ordered In0.25Al0.75As0.5Sb0.5 in R3m, neutral Sb-site vacancy (site 2 of 2), 32-atom supercell by HSE06 (remark: doubtful: a missing or small moment may come from starting with too little spin, or none) -> computed HOMO-LUMO gap 0.000 eV